{"formula": "CuAuGaAlTe4", "sg": "I-4, tetragonal", "case": "temperature: 900, bands: hse06, carriers: holes, doping: 19", "xc": "AMSET without the carriers' screening of phonons (r2SCAN's bands fitted to HSE06's, with spin-orbit coupling)", "p-type Seebeck coefficient S (10¹⁹ cm⁻³, 900 K, AMSET) [μV/K]": 415, "peak thermoelectric power factor (PF) for holes calculated with AMSET at 900 K [μW/(cm K²)]": 27.3, "p-type PF_max (AMSET, best axis, 900 K) [μW/(cm K²)]": 27.4, "AMSET p-type PF_best/PF_worst at 900 K and the optimal doping for the best axis": 1.0, "peak p-type ZT at 900 K with an assumed lattice thermal conductivity": 1.25}
{"formula": "ordered Y2S0.5Te2.5", "sg": "C2/m, monoclinic", "case": "using the Sc4STe5 cell parameters", "xc": "BEEF-vdW", "calculated E_gap [eV]": 0.00}
{"formula": "La2CoTiO6", "sg": "P21/c", "xc": "r2SCAN+U", "electric field gradient (EFG) V_zz at lanthanum nuclei [×10²¹ V/m²]": -10.9, "EFG asymmetry parameter η at the La site": 0.34, "magnitude of the La quadrupole coupling constant [MHz]": 54.4, "frequency of the uppermost La NQR line [MHz]": 11.5, "electric field gradient (EFG) V_zz at cobalt nuclei [×10²¹ V/m²]": 10.4, "EFG asymmetry parameter η at the Co site": 0.30}
{"formula": "Sr2PdSe", "sg": "R-3m, rhombohedral", "xc": "r2SCANh", "calculated E_gap [eV]": 1.25}
{"formula": "Hf4FeCoP2", "sg": "Pm, monoclinic", "xc": "DFT (r2SCAN)", "Hf 5d PDOS per atom integrated over occupied states": 3.1, "Hf 5d-band center vs. E_F (occupied states) [eV]": -2.36, "Fe 3d PDOS per atom integrated over occupied states": 6.8, "Fe 3d-band center vs. E_F (occupied states) [eV]": -2.22, "Co 3d PDOS per atom integrated over occupied states": 7.9, "Co 3d-band center vs. E_F (occupied states) [eV]": -1.87}
{"formula": "Ni3Fe2Ti(PO4)6", "sg": "R3", "xc": "hybrid DFT (HSE06)", "highest Fe on-site moment magnitude within atom-centered spheres [μB]": 4.14, "highest Ni on-site moment magnitude within atom-centered spheres [μB]": 1.85, "highest O on-site moment magnitude within atom-centered spheres [μB]": 0.19}
{"formula": "RbRuS2", "sg": "C2/c, monoclinic", "case": "external pressure of 6 GPa", "xc": "DFT-PBEsol", "calculated E_gap [eV]": 0.00}
{"formula": "SrPdAl11", "sg": "C2/m, monoclinic", "xc": "DFT (r2SCAN)", "cell volume per atom [Å^3/atom]": 17.6}
{"formula": "Rb2CuAsO4", "sg": "P2_1/m, monoclinic", "xc": "DFT (r2SCAN)", "mean atoms-in-molecules (AIM) charge on Rb [e]": 0.87, "mean atoms-in-molecules (AIM) charge on Cu [e]": 0.57, "mean atoms-in-molecules (AIM) charge on As [e]": 2.73, "mean atoms-in-molecules (AIM) charge on O [e]": -1.26}
{"formula": "Ti3Cu2Au", "sg": "P4mm, tetragonal", "xc": "DFT (r2SCAN)", "d_NN(Ti–Cu) [Å]": 2.62, "d_NN(Cu–Au) [Å]": 2.69, "d_NN(Ti–Au) [Å]": 2.71}
{"formula": "Sr3SbBO3", "sg": "P63/mmc", "case": "O on Sb's site", "xc": "r2SCAN with HSE06 band edges", "number of unpaired spins in charge state +1": 0.00, "number of unpaired spins in charge state 0": 1, "number of unpaired spins in charge state -1": 0.00}
{"formula": "Hf3Si3N8", "sg": "R3, rhombohedral", "xc": "MS2", "calculated E_gap [eV]": 2.98}
{"formula": "Ti8CN7", "sg": "Fm-3m", "case": "Ti 2p core level, reference: titanium, in space group 194", "xc": "DFT (r2SCAN)", "core-level binding energy referenced to the Fermi level [eV]": 454.72, "XPS chemical shift [eV]": 0.92, "initial-state contribution to the core-level shift [eV]": 0.98, "screening contribution to the core-level shift [eV]": -0.06}
{"formula": "BaSe2", "sg": "C2/c", "case": "Cl on Se's site", "xc": "hybrid DFT (HSE06)", "transition level (1+/1-) above E_v [eV]": 0.75, "transition level (1+/1-) below E_c [eV]": 0.89}
{"formula": "Co4Ni", "sg": "I4/m", "xc": "DFT (r2SCAN)", "electric field gradient (EFG) V_zz at cobalt nuclei [×10²¹ V/m²]": 0.93, "EFG asymmetry parameter η at the Co site": 0.10, "magnitude of the Co quadrupole coupling constant [MHz]": 9.45, "frequency of the uppermost Co NQR line [MHz]": 2.02, "electric field gradient (EFG) V_zz at nickel nuclei [×10²¹ V/m²]": -0.10, "EFG asymmetry parameter η at the Ni site": 0.00}
{"formula": "NiNb2S4Se2", "sg": "C2/m", "case": "+3.6% shear strain between [001] and [010]", "xc": "HISS", "electronic density of states near the Fermi level (within about 0.2 eV) [states/eV per atom]": 0.110}